Computed values

trigonal CuInNiSn₂ (space group P3m1, trigonal) | r²SCAN | cell volume V (Z = 1) 97.18 Å³ | volume per atom 19.44 Å³
Cs2NaMoF6 (space group Fm-3m) | r²SCAN | conventional cell volume 689.4 Å³ | number of atoms in the cell 40 | volume per atom 17.24 Å³
Sn2Sb2Se5 (space group Pnma) | r2SCAN+rVV10 | cell volume V (36 atoms) 989.3 Å³ | volume per atom 27.48 Å³
tetragonal Sc₄Au₃Cu (space group P4/mmm, tetragonal) | GGA-PBEsol | conventional cell volume (Z = 1) 146.8 Å³ | volume per atom 18.36 Å³
SrIn2SbP (space group P63mc) | rev-vdW-DF2 | unit cell volume (10 atoms) 309.0 Å³
tetragonal SrCaGaTaO₆ (space group I-4, tetragonal) | r²SCAN | unit-cell volume 239.4 Å³ | number of formula units Z 2 | volume per atom 11.97 Å³
Sn4O7Te (space group Pmm2) | GGA-PBEsol | volume of the conventional unit cell 181.9 Å³ | number of atoms in the cell 12
HfRuRhGa (space group F-43m) | rev-vdW-DF2 | volume of the conventional unit cell (Z = 4) 242.6 Å³
Cs2ErInBr2Cl4 (space group P4/mnc) | r2SCAN+rVV10 | volume of the conventional unit cell 702.4 Å³ | number of atoms in the cell 20
rhombohedral Li₃AuCl₄ (space group R3m, rhombohedral) | r2SCAN+SOC | volume of the conventional unit cell (hexagonal axes) 514.6 Å³ | number of formula units Z 3
tetragonal La₂YSc₃O₉ (space group P4/mmm, tetragonal) | GGA-PBE | unit-cell volume (15 atoms) 199.4 Å³
orthorhombic AlSiO₂(AsO₄) (space group P2₁2₁2₁, orthorhombic) | r2SCAN+rVV10 | unit cell volume (36 atoms) 547.2 Å³
Ag2CdSiO4 (space group Pna21) | r2SCAN+rVV10 | volume of the unit cell (Z = 4) 438.7 Å³ | volume per atom 13.71 Å³
tetragonal Ta₂NbVIr₄Ge₄ (space group I-42m, tetragonal) | r²SCAN | cell volume (24 atoms) 419.3 Å³
BaRu2P2 (space group Fmmm) | r2SCAN+SOC | unit cell volume 398.6 Å³ | number of atoms in the cell 20
hexagonal SiS₂ (space group P6₃/mmc, hexagonal) | PBE+D3(BJ) | cell volume V (Z = 2) 104.7 Å³ | volume per atom 17.45 Å³
tetragonal ordered Hf₀.₅Zr₀.₅RhAs (space group P-4m2, tetragonal) | r2SCAN+rVV10 | unit cell volume 110.2 Å³ | number of atoms in the cell 6
Rh8Hg3Zn3Sn2 (space group Pm-3m) | r²SCAN | volume of the conventional unit cell 247.4 Å³ | number of formula units Z 1
trigonal Sc₂AlN₃ (space group P-3m1, trigonal) | GGA-PBEsol | cell volume 61.23 Å³ | number of formula units Z 1 | volume per atom 10.21 Å³
orthorhombic WMo₂Cr (space group Imm2, orthorhombic) | optPBE-vdW | cell volume 119.9 Å³ | number of atoms in the cell 8
rhombohedral Ta₂NbMo₃ (space group R-3m, rhombohedral) | LAK | volume of the unit cell (hexagonal axes) 324.8 Å³ | number of atoms in the cell 18
rhombohedral In₂Al₅P₂As₅ (space group R3m, rhombohedral) | PET-MAD-S 1.6 (machine-learned potential) | cell volume V (hexagonal axes, 42 atoms) 994.9 Å³
triclinic BiMg₃O₅ (space group P-1, triclinic) | r2SCAN+rVV10 | unit cell volume (Z = 8) 793.4 Å³
tetragonal ZrSiO (space group P4/nmm, tetragonal) | GGA-PBEsol | conventional cell volume (6 atoms) 78.00 Å³
monoclinic GdY₁₇Ga₆O₃₆ (space group Cm, monoclinic) | PBE0 | unit cell volume (120 atoms) 1589 Å³
cubic AgAl₅Te₈ (space group F-43m, cubic) | PET-MAD-S 1.6 (machine-learned potential) | unit cell volume 1586 Å³ | number of atoms in the cell 56
Al5N4As (space group I-4) | PET-MAD-S 1.6+D3(BJ) (machine-learned potential) | unit-cell volume (20 atoms) 244.0 Å³
AgCl (space group R3m) | r²SCAN | unit cell volume (hexagonal axes) 640.9 Å³ | number of atoms in the cell 24
tetragonal InBi (space group P4/nmm, tetragonal) | LDA | conventional cell volume (Z = 2) 116.3 Å³
Y4SeS3 (space group Cmmm) | r²SCAN | cell volume V 349.5 Å³ | number of atoms in the cell 16 | volume per atom 21.85 Å³
Cd5HgS5Se (space group Cm) | GGA-PBEsol | unit cell volume (Z = 2) 611.6 Å³
orthorhombic TiTaSiGe (space group Pmmm, orthorhombic) | GGA-PBE | unit cell volume (Z = 2) 127.7 Å³